First-principles data

At the r2SCAN+rVV10 level, Zn2In2S5 (R3m) shows an electrostatic potential step across the monolayer of 3.68 eV, a layer thickness between outermost atomic planes of 12.62 Å, a lattice strain on going from bulk to free-standing monolayer of -0.4 %, a bulk layer spacing d of 15.16 Å and a closest atomic contact between neighboring layers of 3.32 Å.